When CuI (P-3m1) is calculated with r²SCAN+rVV10, the energy separation between the two highest valence bands is 0.00 eV.
When Zn₃AuPt₂Hf₃ (P6̄2m) is calculated with r2SCAN, the shortest Au–Zn bond length is 2.61 Å, the shortest Pt–Zn bond length is 2.66 Å and the shortest Hf–Pt bond length is 2.79 Å.
We ran r²SCAN+D3(BJ) on PCl₂ (P1̄) and found that its reciprocal of the direction-averaged inverse hole effective mass is 1.330 m₀.
We ran r²SCAN+rVV10 on I41/amd Sn(100) on P63/mmc Cr2AlC(10-10), fit 3 and found that its work of separation W_sep is 1.56 J/m^2, its minimum distance across the interface d_min is 2.60 Å and its ΔΦ (film relative to the substrate) is -0.385 eV.